According to r2SCAN, Zn2SiO4 (I-42d) (at 600 K) has a frequency below which heat is carried (50%) of 61 cm-1 and a frequency below which heat is carried (90%) of 152 cm-1.
At the r2SCAN level, NaErO2 (#15) (at 300 K) shows a frequency below which heat is carried (50%) of 60 cm-1 and a frequency below which heat is carried (90%) of 167 cm-1.
According to r²SCAN+U, NiCr2GeO6 (#146) (at 600 K) has a frequency below which heat is carried (50%) of 90 cm-1 and a frequency below which heat is carried (90%) of 195 cm-1.
At the r²SCAN+rVV10 level, Ba4HfS6 (R-3c) (at 600 K) shows a frequency below which heat is carried (50%) of 33 cm-1 and a frequency below which heat is carried (90%) of 96 cm-1.